DFT results

Task: estimate the r²SCAN result for SnGa₂Rh₃ (P4/mmm, tetragonal).
Answer: magnetic moment 0.00 Bohr magnetons per atom

Task: estimate the r²SCAN+U result for delta-manganese(II) orthogermanate (at 300 K).
Answer: intragranular κ_lat along the a axis (grain size 100 nm) 5.3 W/(m·K), b-axis lattice thermal conductivity of a single 100 nm grain 4.7 W/(m·K) and κ_L along c in a single 100 nm grain 9.2 W/(m·K)

Task: estimate the M05-2X result for diantimony tritelluride (P-3m1, trigonal) (+2% uniaxial strain along [1-100]) (remark: doubtful).
Answer: calculated E_g (direct) 2.491 eV

Task: estimate the r²SCAN result for Pt₂PdSrO₆ (Cmmm, orthorhombic).
Answer: highest polar LO phonon frequency 668 cm⁻¹

Task: estimate the r²SCAN+rVV10 result for Ce₃NaCs₄Se₈ (R-3m, rhombohedral).
Answer: average net Bader charge per Cs atom 0.77 e, average net Bader charge per Na atom 0.86 e, average net Bader charge per Ce atom 1.87 e and average net Bader charge per Se atom -1.19 e

Q: What does r²SCAN with HSE06 band edges give for a Zn-on-S antisite (Zn_S) in ZnY₂S₄ (Pnma, orthorhombic) (site 8d at 0.17 0.52 0.25) (remark: further charges may be stable)?
A: The no. of unpaired e⁻ (charge +4) is 0.00, the no. of unpaired e⁻ (charge +2) is 0.00, the no. of unpaired e⁻ (charge 0) is 0.00 and the no. of unpaired e⁻ (charge -1) is 1.

Q: What does r²SCAN+U give for NpNiMgO₆ (C2/c, monoclinic)?
A: The occupation n_2p per O atom is 4.7 and the VBM-referenced center of mass of the occupied O 2p partial DOS is -2.69 eV.

Task: estimate the r²SCAN result for Zn₃AgMn (Cmcm, orthorhombic).
Answer: electronic DOS at the Fermi energy 0.23 per eV per atom

Task: estimate the r²SCAN result for ZnMg₂As₂ (P3m1, trigonal) (at 300 K).
Answer: phonon frequency below which 50% of the heat is carried 57 cm⁻¹ and phonon frequency below which 90% of the heat is carried 123 cm⁻¹

Q: What does HSE06 give for KCuSe (P63/mmc)?
A: The high-frequency dielectric constant ε_∞ is 5.25, the refr. index is 2.29, the linear birefringence is 0.570, the normal-incidence reflectance below the band gap is 0.154 and the electronic contribution to the polarizability is 10.1 Å³ per formula unit.

Task: estimate the r²SCAN+rVV10 result for BiGeTe₃ (C2/m, monoclinic) (at 300 K).
Answer: κ_ph ∥ a 0.43 W/(m·K), lattice thermal conductivity along the b axis 1.2 W/(m·K) and κ_L along c 1.7 W/(m·K)

Task: estimate the r²SCAN+rVV10 result for CrSeS (P3m1, trigonal) (on the lattice of VSeS).
Answer: D(E) averaged from about 0.2 eV below to about 0.2 eV above E_F 0.502 states/eV per atom, average Fermi velocity 3.684 10⁵ m/s, electron spin polarization in an energy window around E_F 69.69 % and largest atomic spin magnetic moment 2.725 Bohr magnetons

Task: estimate the PET-OMat-S (machine-learned potential) result for a neutral vacant Sc site (Va_Sc) (next to 2 Ge, 3 Se and 1 Te) in Sc₄GeTeSe₂ (P2/m, monoclinic) (32-atom cell, from the pure elements).
Answer: E_f 2.09 eV

Q: What does r²SCAN give for a (1 1 0)-oriented CuAs₂O₆ surface (C2/c, monoclinic) (O (out of AsO) termination above As (out of AsO) and 2 O)?
A: The Δz of surface O (positive away from the slab center) is 0.10 angstrom.

Q: What does r²SCAN+rVV10 give for BiInSe3 (Cmc21)?
A: The E_above_hull is 24 meV per atom, the cohesive energy per atom is 3.19 eV/atom, the ρ_calc is 6.64 g cm⁻³ and the spin-orbit-corrected formation energy per atom is -0.479 eV/atom.

Task: estimate the r²SCAN+rVV10 result for Sn₃Pb₂CaTe₆ (C2/m, monoclinic).
Answer: calculated energy band gap 0.90 eV